Computed values

Calculations on the (010) surface of SrMg5Si2 in Immm with DFT (r2SCAN) yield a specific surface energy of 0.73 J/m².
Calculations on Tl3PmY2S6 in C2/m, monoclinic with hybrid DFT (HSE06) (remark: 4f levels left out) yield a calculated E_g of 2.18 eV.
Calculations on interstitial chromium in monoclinic zirconia in P21/c, monoclinic with hybrid DFT (HSE06) (remark: further charges may be stable) yield a transition level (+4/+3) above E_v of 0.76 eV, a transition level (+4/+3) below E_c of 4.50 eV, a triple donor level (+3/+2) above E_v of 2.21 eV, a triple donor level (+3/+2) below E_c of 3.05 eV, a double donor level (+2/+1) above E_v of 3.77 eV and a double donor level (+2/+1) below E_c of 1.48 eV.
With DFT (r2SCAN), we obtain for Hf5Al11 in P4mm a R(450 nm) of 56 %, a R(550 nm) of 56 %, a R(633 nm) of 57 % and a R(650 nm) of 58 %.
Calculations on Sc8InGa2 in Immm, orthorhombic with DFT (r2SCAN) yield a heat of formation of -0.35 eV per atom.
With DFT (r2SCAN), we obtain for K3VO4 in I-42m (-1% biaxial strain in the (001) plane) a lowest q = 0 optical phonon frequency ν_opt (minus sign if imaginary) of 55.31 cm⁻¹, a mean electronic dielectric constant ε_∞ of 2.485, a static refractive index n(0) averaged over directions of 1.577 and a birefringence Δn (n_e − n_o) of 0.004.
Calculations on Sr2CeCu2Se5 in C2/m, monoclinic with DFT (r2SCAN) yield a hole mass along the b-axis of 0.87 m0, a hole effective mass m_h* at 3° from [100] of 1.5 m0 and a m* of holes at 3° from the normal to (001) of 12 m0.
With DFT (r2SCAN), we obtain for the Fe3B2 (100) surface in P4/mbm, tetragonal (top layer Fe, then B) a local moment on the iron atoms nearest the surface of 2.34 Bohr magnetons.
With hybrid DFT (HSE06), we obtain for CuFeTeO6 in P42nm an optical permittivity ε_opt of 7.35, a RI of 2.71, a double refraction of 0.259, a below-gap reflectance of 0.213 and an electronic part of the polarisability (α_el) of 15.4 Å³ per formula unit.
With DFT (r2SCAN), we obtain for Pb3CdF8 in Pm-3m, cubic an electronic band gap at the r2SCAN level without SOC of 4.68 eV.
With DFT (r2SCAN), we obtain for the Ba6Y2Ga4O15 (001) surface in P2/c, monoclinic a specific surface energy of 0.99 J/m².
Calculations on Se in place of As at the interface of Al0.5Ga0.5As on GaAs(001) (0.78×10¹⁴ per cm²) with DFT (r2SCAN) yield a segregation energy from bulk GaAs of -0.06 eV and a segregation energy from bulk Al0.5Ga0.5As of 0.01 eV.
Calculations on BaGa2O4 (barium gallate) in P6322, hexagonal with DFT (r2SCAN) yield an energy above the convex hull of 29 meV per atom, an atomization energy per atom of 5.15 eV per atom and a density ρ of 5.08 g/cm^3.
With DFT (r2SCAN), we obtain for ordered Hf0.75Zr0.25O2 in I-42m, tetragonal an electron Fröhlich parameter α_e of 3.07, an E_b (electron polaron) of 194 meV, an effective mass of the electron polaron of 2.0 m0 and an effective longitudinal optical phonon frequency of 60 meV.
With hybrid DFT (HSE06), we obtain for an oxygen divacancy in rutile tin dioxide in P42/mnm, tetragonal (remark: v_O–v_O(+4) may not be converged) a metastable transition level (+4/+3) above E_v of 1.67 eV and a metastable transition level (+4/+3) below E_c of 1.17 eV.
Calculations on sulfur replacing nitrogen in Li3BN2 (lithium boron nitride) in P21/c, monoclinic (4e site at (0.49, 0.2, 0.13), most favorable growth conditions for the defect) with r2SCAN with HSE06 band edges yield a defect formation energy with E_F halfway between the VBM and CBM of 2.90 eV.
With r2SCAN+D3(BJ), we obtain for Lu2Se3 in R-3m (on the lattice of Lu2S3) an energy at which optical absorption first reaches 10 per micrometre of 2.559 eV, a reflectance (589 nm) of 28.83 %, an optical constant n at 589 nm of 3.303, an optical constant k at λ = 589 nm of 0.215, an optical constant n at 193 nm of 2.273 and an optical constant k at λ = 193 nm of 1.641.
With DFT (r2SCAN), we obtain for TaMoO in P21/c, monoclinic a volume of 14.4 Å^3/atom.
With DFT (r2SCAN), we obtain for Y2Ru2Si2B in C2/m, monoclinic a shear modulus of elasticity of 71.7 GPa, a Young's modulus (Y) of 181 GPa, a lateral contraction ratio ν of 0.26, a density ρ of 6.16 g/cm^3, a bulk modulus under hydrostatic loading of 128 GPa and a universal anisotropy index (5G_V/G_R + K_V/K_R − 6) of 0.57.
With r2SCAN+rVV10, we obtain for Nb3Te4 in P63/m, hexagonal (T = 300 K) (remark: metallic, and in good metals electrons carry most of the heat; the lattice part leaves out scattering by electrons, so may be too high) a r²SCAN Wiedemann-Franz electronic thermal conductivity κ_el at 300 K of 1.6 W/mK, a κ_ph ∥ a of 2.2 W/mK, a b-direction phonon thermal conductivity k_ph of 2.2 W/mK and a lattice thermal conductivity along [001] of 4.8 W/mK.
Calculations on CaPbSn2Cl8 in P-1, triclinic with r2SCAN shifted to the HSE06 gap with spin–orbit coupling yield a n(0) of 2.01, an optical permittivity ε_opt of 4.04, an optical constant n at 589 nm of 2.09, an optical birefringence (λ → ∞) of 0.072, a birefringence at 589 nm of 0.082 and an Abbe no. of 16.
Calculations on Na3CrF6 (sodium hexafluorochromate(III)) in P-31c, trigonal with PBE0 yield a calculated E_g of 6.86 eV.
Calculations on negative charge carriers (e⁻) in alpha-quartz-type gallium arsenate with r2SCAN with spin–orbit coupling yield a 300 K Seebeck coefficient when doped to 1e+18 carriers per cubic centimeter of -385 μV K⁻¹, a 300 K Seebeck coefficient when doped to 1e+19 carriers per cubic centimeter of -196 μV K⁻¹ and a 300 K Seebeck coefficient when doped to 1e+20 carriers per cubic centimeter of -60 μV K⁻¹.
Calculations on BaNi8Al10 in P4/mmm, tetragonal with DFT (r2SCAN) yield a net magnetization of 0.00 μB per atom.
Calculations on a two-dimensional structure of PbI2 (lead iodide) (-1% in-plane biaxial strain) with WC yield an EA of 3.79 eV.
With hybrid DFT (HSE06), we obtain for Mg2ScCu3 in P4/mmm, tetragonal (in the Mg2ScPd3 lattice) a lowest q = 0 optical phonon frequency ν_opt (minus sign if imaginary) of 91.17 cm⁻¹.
With hybrid DFT (HSE06), we obtain for RbC2O2 in C2/m a calculated smallest direct gap of 4.337 eV.
Calculations on CaSn2Bi in P4/mmm with r2SCAN+rVV10 yield a Ca 3d contribution to N(E_F) in states per eV per Ca atom of 0.35, a Sn 5s contribution to N(E_F) in states per eV per Sn atom of 0.075, a Sn 5p contribution to N(E_F) in states per eV per Sn atom of 0.61, a Bi 6s contribution to N(E_F) in states per eV per Bi atom of 0.068 and a Bi 6p contribution to N(E_F) in states per eV per Bi atom of 0.37.
Calculations on Tl2PaPuS4 in P2/m, monoclinic with r2SCAN+rVV10 yield a volume of 26.6 Å^3/atom.
Calculations on BaMgPt2Si2 in P-3m1, trigonal with hybrid DFT (HSE06) yield a calculated E_g of 0.00 eV.
Calculations on mobile holes (h⁺) in CaTi(SO4)3 in R3c, rhombohedral with HSE06 with spin–orbit coupling (remark: The holes are so heavy that they may hop rather than move in bands, which the calculation assumes) yield a 600 K Seebeck coefficient when doped to 1e+18 carriers per cubic centimeter of 798 μV K⁻¹, a 600 K Seebeck coefficient when doped to 1e+19 carriers per cubic centimeter of 600 μV K⁻¹, a 600 K Seebeck coefficient when doped to 1e+20 carriers per cubic centimeter of 401 μV K⁻¹ and a 600 K Seebeck coefficient when doped to 1e+21 carriers per cubic centimeter of 198 μV K⁻¹.
With hybrid DFT (HSE06), we obtain for F-43m CuI(100) on F-43m CdS(100), fit 2 (remark: not checked against measurements) a VBO (CuI relative to CdS) of 1.87 eV and a CBO (CuI relative to CdS) of 2.31 eV.